## V2CoSrNa2O8 [P2_1/c, no. 14]
r²SCAN+U results
net magnetization: 0.20 T

## FeWV14 [Cmmm, no. 65]
r2SCAN results
net magnetization: 0.11 T
spin polarization at the Fermi level: -7 %

## MnLiNa2As2 [Ibam, no. 72]
r2SCAN results
net magnetization: 0.38 T
spin polarization at the Fermi level: 100 %

## BaMoCl6 [R-3]
r²SCAN+U+rVV10 results
net magnetization: 0.10 T

## Ti5CoSn3 [P63/mcm]
r2SCAN results
net magnetization: 0.026 T
spin polarization at the Fermi level: 0.0 %

## CrMg30YO32 [P4/mmm, no. 123]
r²SCAN+U results
net magnetization: 0.094 T
spin polarization at the Fermi level: 83 %

## Co3ZnF8 [C222, no. 21]
r²SCAN+U results
net magnetization: 0.22 T

## Al3CuRhCoHf3 [P-6, no. 174]
r2SCAN results
net magnetization: 0.036 T
spin polarization at the Fermi level: 8 %

## SnV6Sb [Amm2, no. 38]
r2SCAN results
net magnetization: 0.024 T
spin polarization at the Fermi level: -19 %

## Sc4CP2 [Pbam, no. 55]
r2SCAN results
net magnetization: 0.11 T
spin polarization at the Fermi level: 3 %

## InPt4Pd3 [I4/mmm, no. 139]
r2SCAN results
net magnetization: 0.071 T
spin polarization at the Fermi level: -13 %

## MnCuNaTe3 [P2_1/m, no. 11]
r²SCAN+rVV10 results
net magnetization: 0.25 T
spin polarization at the Fermi level: 53 %